DFT results

r2SCAN meta-GGA run on Au2CuAl (space group P4/mmm) finished: volume of the unit cell = 60.76 Å³, number of atoms in the cell = 4
r2SCAN meta-GGA run on Ba3CaHg2 (space group P4/mmm) finished: unit cell volume = 252.3 Å³, number of formula units Z = 1, volume per atom = 42.05 Å³
r2SCAN meta-GGA run on CoNi2Sn2 (space group Pnma) finished: volume of the conventional unit cell (Z = 4) = 299.0 Å³
r2SCAN meta-GGA run on In2Ag2MgSr (space group P-3m1) finished: unit-cell volume = 149.3 Å³, number of formula units Z = 1
r2SCAN meta-GGA run on NbTiSr2O6 (space group Fm-3m) finished: unit cell volume (Z = 4) = 503.3 Å³, volume per atom = 12.58 Å³
r2SCAN meta-GGA run on ZnCdTe2 (space group Cm) finished: volume of the unit cell = 507.9 Å³, number of atoms in the cell = 16
DFT-LDA run on B2 CsI finished: cell volume (2 atoms) = 86.75 Å³
r2SCAN meta-GGA run on Li2BeF4 (space group Pnma) finished: unit cell volume (28 atoms) = 350.3 Å³, volume per atom = 12.51 Å³
DFT (PBEsol) run on rock-salt CsBr (space group Fm-3m) finished: unit cell volume (Z = 4) = 373.3 Å³, volume per atom = 46.66 Å³
rSCAN run on K3RbF4 (space group Pm-3m) finished: conventional cell volume = 156.3 Å³, number of formula units Z = 1
r2SCAN meta-GGA run on Hf2Hg2B3 (space group R-3m) finished: unit-cell volume (hexagonal axes) = 591.8 Å³, number of atoms in the cell = 42
PET-MAD-S 1.6 (machine-learned potential) run on LuSrF5 (space group Immm) finished: conventional cell volume = 264.1 Å³, number of atoms in the cell = 14
DFT-LDA run on cotunnite (PbCl2) (space group Pnma) finished: unit cell volume = 290.6 Å³, number of formula units Z = 4, volume per atom = 24.22 Å³
r2SCAN meta-GGA run on DyAsO4 (space group I41/amd) finished: conventional cell volume = 313.2 Å³, number of atoms in the cell = 24
r2SCAN meta-GGA run on LuK3F6 (space group P21/c) finished: cell volume = 362.4 Å³, number of formula units Z = 2
r2SCAN meta-GGA run on D022 NbAl3 (space group I4/mmm) finished: unit cell volume = 126.2 Å³, number of atoms in the cell = 8
DFT (PBEsol) run on SnZrO4 (space group I41/a) finished: conventional cell volume (Z = 4) = 271.1 Å³, volume per atom = 11.30 Å³
BEEF-vdW run on B2 IrZr finished: cell volume = 36.36 Å³, number of atoms in the cell = 2
r2SCAN meta-GGA run on Fe2KF7 (space group I4/mmm) finished: cell volume V (Z = 2) = 241.8 Å³
r2SCAN meta-GGA run on SrLi2O2 (space group I41/amd) finished: cell volume = 273.1 Å³, number of atoms in the cell = 20
LDA+U run on Ti3ZrO8 (space group C222) finished: unit-cell volume = 289.5 Å³, number of atoms in the cell = 24, volume per atom = 12.06 Å³
r2SCAN0 run on BeSiO3 (space group C2221) finished: volume of the conventional unit cell = 183.2 Å³, number of formula units Z = 4, volume per atom = 9.160 Å³
PET-OMat-S (machine-learned potential) run on Ca2CdSbBi (space group Cmc21) finished: unit cell volume = 619.5 Å³, number of atoms in the cell = 20, volume per atom = 30.97 Å³
revTPSS run on Zr3O (space group P6222) finished: conventional cell volume (12 atoms) = 212.9 Å³, volume per atom = 17.74 Å³